compound, symmetry, method, remark, "volume of the unit cell (hexagonal axes, 15 atoms) [Å³]"
rhombohedral BrO3Rb, No. 160, BLYP, doubtful: it relaxed to a cell whose proportions differ from the given one's by over 8%, 309.2